Simulation summary

Mn6O12V (No. 148) / r2SCAN+U / average partial charge on manganese by Bader partitioning 1.88 e / average partial charge on vanadium by Bader partitioning 2.40 e / average partial charge on oxygen by Bader partitioning -1.14 e
Na2O12P4Sr (No. 125) / r²SCAN / computed min. direct gap 6.30 eV
AgRaTe3Y (No. 63) / r2SCAN+rVV10 / average partial charge on silver by Bader partitioning 0.00 e / average partial charge on radium by Bader partitioning 1.45 e / average partial charge on yttrium by Bader partitioning 1.88 e / average partial charge on tellurium by Bader partitioning -1.11 e
Cu2TiTe3 (C2/m) / HSE06+SOC / electron effective mass 0.88 mₑ
LaPb2Ru2Sr (No. 99) / HSE06 (remark: without LO-TO splitting) / ω_max(Γ) 185 cm-1
Cs3LiO16Ti7 (No. 1), Ce on the Li site / r2SCAN with HSE06 band edges (remark: further charges may be stable) / ZPL for capture of a valence-band hole (initial charge state +2) 3.00 eV / Franck–Condon shift for hole capture at charge +2 0.75 eV / mean phonon energy ħω for hole capture at q = +2 76 meV / S (Huang–Rhys, lower bound) for h⁺ capture at q = +2 9.9 / peak photon energy emitted if hole capture by the +2 charge state is radiative 2.25 eV
O17SbTaZr6 (No. 46) / r²SCAN / volume per atom 11.0 Å^3/atom
Nd3Tb3CrBiTe (P-6), (11-20) surface / PBEsol / γ_surf 0.88 J/m^2
Mg3NSb (No. 221), for T = 300 K / r²SCAN / lattice thermal conductivity 8.7 W/mK / κL (isotopically pure) 9.0 W/mK / phonon thermal conductivity for a grain size of 100 nm 6.2 W/mK / lattice thermal diffusivity αL 4.0 mm²/s / CV per unit volume 2.19 MJ/(m³ K) / heat-capacity-weighted anharmonic linewidth (% of frequency) 1.4
KO3Pb (No. 221) / r2SCAN+rVV10 / ΔHf -0.95 eV per atom
As4BeGe2Hg (No. 82) / PBEsol / ΔHf -0.03 eV per atom
CsGeSbI6 (P312) / HSE06 / volume per atom 51.0 Å^3/atom